Simulation summary

Formula; Space group; Theory; Remark; Result
Y2PdTe; Cmcm; r2SCAN+rVV10; -; states at Fermi level with spin-orbit coupling 0.71 per eV per atom
tetragonal MnHgCu2Se4; I-42m; DFT-r2SCAN; -; states at Fermi level with spin-orbit coupling 0.38 per eV per atom
tetragonal PtRh2Mg6; P42/mnm; DFT-r2SCAN; -; "states at Fermi level with spin-orbit coupling 0.46 per eV per atom; cohesive energy with spin-orbit coupling 3.34 eV/atom"
orthorhombic Ag2SbTe2Se; Cmc21; r2SCAN+rVV10; -; states at Fermi level with spin-orbit coupling 0.56 per eV per atom
orthorhombic RuTa3; Immm; DFT-r2SCAN; -; "states at Fermi level with spin-orbit coupling 0.45 per eV per atom; cohesive energy with spin-orbit coupling 7.45 eV/atom"
tetragonal Ni15Ti4Sb; P4/mmm; DFT-r2SCAN; -; states at Fermi level with spin-orbit coupling 0.34 per eV per atom
tetragonal Ir5FeTi4; P4/mmm; DFT-r2SCAN; -; "states at Fermi level with spin-orbit coupling 0.78 per eV per atom; cohesive energy with spin-orbit coupling 6.26 eV/atom"
tetragonal Pd4La2Ge3Sb; P-4m2; DFT-r2SCAN; -; states at Fermi level with spin-orbit coupling 0.58 per eV per atom
Ti2Au; I4/mmm; DFT-r2SCAN; -; states at Fermi level with spin-orbit coupling 0.37 per eV per atom
Au8Al; I4/mmm; DFT-r2SCAN; -; states at Fermi level with spin-orbit coupling 0.30 per eV per atom
trigonal ZrHfN; P3m1; DFT-r2SCAN; -; "states at Fermi level with spin-orbit coupling 0.83 per eV per atom; cohesive energy with spin-orbit coupling 6.82 eV/atom"
HgSb2; I41/amd; r2SCAN+rVV10; -; states at Fermi level with spin-orbit coupling 0.35 per eV per atom
cubic TlNd3; Pm-3m; DFT-r2SCAN; 4f levels left out; states at Fermi level with spin-orbit coupling 0.94 per eV per atom
trigonal HgSbP; P3m1; r2SCAN+rVV10; -; states at Fermi level with spin-orbit coupling 0.26 per eV per atom
orthorhombic Au2BaAsSe4; I222; r2SCAN+rVV10; -; states at Fermi level with spin-orbit coupling 0.43 per eV per atom
orthorhombic InIr2Ba6; Immm; DFT-r2SCAN; -; states at Fermi level with spin-orbit coupling 0.55 per eV per atom
orthorhombic Ga2Y5Sb2; Cmce; r2SCAN+rVV10; -; states at Fermi level with spin-orbit coupling 0.35 per eV per atom
orthorhombic AuTm2; Pnma; DFT-r2SCAN; -; states at Fermi level with spin-orbit coupling 0.70 per eV per atom
IrPt2Al3; P4/mmm; DFT-r2SCAN; -; "states at Fermi level with spin-orbit coupling 0.32 per eV per atom; cohesive energy with spin-orbit coupling 5.54 eV/atom"
Sc6PtGa2; Immm; DFT-r2SCAN; -; states at Fermi level with spin-orbit coupling 0.61 per eV per atom
monoclinic Sn3In2Ba2; C2/m; DFT-r2SCAN; -; states at Fermi level with spin-orbit coupling 0.39 per eV per atom
Nb5W4Mo; P4/mmm; DFT-r2SCAN; -; states at Fermi level with spin-orbit coupling 0.57 per eV per atom
HfCo4Rh; F-43m; DFT-r2SCAN; -; "states at Fermi level with spin-orbit coupling 0.76 per eV per atom; cohesive energy with spin-orbit coupling 5.23 eV/atom"
monoclinic Sn3Pd2Sr; C2/m; DFT-r2SCAN; -; states at Fermi level with spin-orbit coupling 0.33 per eV per atom